Simulation summary

| Formula | Symmetry | Functional | Result | measured |
|---|---|---|---|---|
| FrIn5S8 | C2/m | r²SCAN | me* (15° from [101]) 0.25 mₑ; me* perpendicular to that axis 0.19 mₑ | - |
| MgP4 | P2_1/c | r²SCAN | conduction-band Fröhlich electron–phonon coupling constant 0.406; Eb (electron polaron) 12 meV; e⁻ polaron eff. mass 0.47 mₑ; hole polaron coupling constant (Froehlich alpha) 0.420; hole polaron binding energy 12 meV; m_pol (holes) 0.46 mₑ | - |
| Ca7Ge4Cl28 | P-1 | r²SCAN+rVV10 | ρ 2.26 g/cm^3; signed distance to the hull of all other phases (positive above) 26 meV/atom; E_coh per atom 3.76 eV per atom | - |
| double perovskite NbO6SmSr2 | - | r²SCAN | rms vibrational amplitude of Nb in the a direction at 298 K 0.060 Å; root-mean-square displacement of niobium atoms along b at 298 K 0.060 Å; rms thermal displacement of Nb atoms parallel to c at 298 K 0.060 Å; rms vibrational amplitude of O in the a direction at 298 K 0.093 Å; root-mean-square displacement of oxygen atoms along b at 298 K 0.095 Å; rms thermal displacement of O atoms parallel to c at 298 K 0.096 Å | - |
| Ca2LaNbO6 | Pc | r²SCAN | electron m* (∥ b) 1.4 mₑ; effective mass of electrons at an angle of 18° to the normal of the (100) plane 2.2 mₑ; me* (18° from [001]) 2.3 mₑ | - |
| Al6Au12La | R-3m | r²SCAN | ρλ figure of merit along the worst transport axis 22.8 ×10⁻¹⁶ Ω m² | - |
| 8H-SiC | P63mc | r²SCAN | static k value 9.9 | SiC (phase not stated): static permittivity 10.03 |
| Fe4PdRh | F-43m | r²SCAN | ε2 at 0.5 eV excluding the intraband (Drude) term 45; ε2 at 0.75 eV excluding the intraband (Drude) term 29; ε2 at 1 eV excluding the intraband (Drude) term 33; ε2 at 1.25 eV excluding the intraband (Drude) term 25; ε2 at 1.5 eV excluding the intraband (Drude) term 28; ε2 at 2 eV excluding the intraband (Drude) term 25 | - |